Simulation summary

Calculations on MoW₂N₃ (space group R32) with HSE12s yield a conventional cell volume (hexagonal axes, Z = 3) of 178.0 Å³.

Calculations on LaICl₃ (space group P2₁/m) with r²SCAN+rVV10 yield a conventional cell volume of 609.6 Å³ and a number of atoms in the cell of 20.

With SCAN, we obtain for CsRb₂Au₃Bi₂ (space group R-3m) a conventional cell volume (hexagonal axes) of 845.1 Å³ and a number of formula units Z of 3.

Calculations on Sr₃VSb₃ (space group C2/m) with r²SCAN yield a conventional cell volume (28 atoms) of 996.8 Å³.

With SevenNet-0 (machine-learned potential), we obtain for Sr2CoNiO5 (space group P4/mmm) a conventional cell volume (9 atoms) of 115.0 Å³.

Calculations on NaZnP (space group F-43m) with HSE yield a conventional cell volume of 227.0 Å³ and a number of atoms in the cell of 12.

Calculations on HfH₂Se₂ (space group C2/m) with vdW-DF-cx yield a conventional cell volume (10 atoms) of 218.5 Å³.

Calculations on MAX-phase V₂GaC with r²SCAN+rVV10 yield a conventional cell volume of 93.74 Å³ and a number of atoms in the cell of 8.

With GGA-PBEsol, we obtain for Zr₈Fe₃Ni (space group P422) a conventional cell volume (Z = 1) of 215.9 Å³.

With SevenNet-l3i5 (machine-learned potential), we obtain for Cr8B3C (space group P422) a conventional cell volume (12 atoms) of 112.0 Å³.

With SevenNet-l3i5 (machine-learned potential), we obtain for Fe₅MnPt₆ (space group Immm) (remark: not the ground state) a conventional cell volume (Z = 2) of 334.1 Å³.

With optB86b-vdW, we obtain for HfTa₂Ti₃N₆ (space group P-6m2) a conventional cell volume of 122.7 Å³ and a number of formula units Z of 1.

Calculations on Zn2Ta2NF11 (space group I4/mmm) with HSE yield a conventional cell volume (Z = 2) of 506.2 Å³ and a volume per atom of 15.82 Å³.

With bond-order (force field), we obtain for ZnTe (space group P6422) (remark: doubtful: it relaxed to a cell whose proportions differ from the given one's by over 8%) a conventional cell volume of 147.8 Å³, a number of atoms in the cell of 6 and a volume per atom of 24.64 Å³.

With N12, we obtain for CsZnCd₃PAs₂ (space group Fmmm) a conventional cell volume (Z = 8) of 1626 Å³.

With LDA, we obtain for B3 AgCl a conventional cell volume (8 atoms) of 193.0 Å³.

With optB88-vdW, we obtain for SrZn2SiAs (space group I4mm) a conventional cell volume of 208.4 Å³, a number of atoms in the cell of 10 and a volume per atom of 20.84 Å³.

With GGA-PBEsol, we obtain for TlInClBr (space group P4mm) a conventional cell volume (4 atoms) of 111.8 Å³.

With SevenNet-0+D3(BJ) (machine-learned potential), we obtain for Ba₂ZrPbO₆ (space group P4/mmm) a conventional cell volume of 156.0 Å³, a number of atoms in the cell of 10 and a volume per atom of 15.60 Å³.

Calculations on Sr₂BiTaO₆ (space group R-3) with r²SCAN yield a conventional cell volume (hexagonal axes) of 444.5 Å³ and a number of atoms in the cell of 30.

Calculations on V₄Mn₂O₉F₃ (space group Amm2) with PBE+U yield a conventional cell volume (Z = 2) of 389.9 Å³ and a volume per atom of 10.83 Å³.

With r²SCAN, we obtain for CuIrNi₂Al₄ (space group Pmm2) a conventional cell volume (8 atoms) of 99.97 Å³.

Calculations on CsKCo₂O₄ (space group P1) with r²SCAN yield a conventional cell volume of 132.7 Å³ and a number of formula units Z of 1.

Calculations on In2Sb4O8BrCl (space group I4/mmm) with SevenNet-l3i5 (machine-learned potential) yield a conventional cell volume (32 atoms) of 515.7 Å³.

With r²SCAN+rVV10, we obtain for FrAlS₂ (space group C2/c) a conventional cell volume (16 atoms) of 500.0 Å³.

Calculations on Pr₃Ni₆Ga₂ (space group Im-3m) with GGA-PBE yield a conventional cell volume (Z = 4) of 750.2 Å³.

Calculations on Ti12Cu3Ni (space group I4/mmm) with r²SCAN yield a conventional cell volume of 497.8 Å³, a number of atoms in the cell of 32 and a volume per atom of 15.56 Å³.

Calculations on Cd₃Cu₂ZnO₆ (space group C2) with HSE yield a conventional cell volume of 395.5 Å³, a number of atoms in the cell of 24 and a volume per atom of 16.48 Å³.

With GGA-PBEsol, we obtain for SnGe₂Si₂ (space group C2/m) a conventional cell volume of 473.8 Å³ and a number of formula units Z of 4.

With GGA-PBEsol, we obtain for Rb₂Ge₂PAs (space group P3m1) a conventional cell volume of 163.9 Å³ and a number of atoms in the cell of 6.

Calculations on TiFeIrGa (space group F-43m) with r²SCAN yield a conventional cell volume (Z = 4) of 211.3 Å³ and a volume per atom of 13.20 Å³.

Calculations on GaBNAs (space group R3m) with PET-OMat-S (machine-learned potential) yield a conventional cell volume (hexagonal axes) of 157.7 Å³ and a number of atoms in the cell of 12.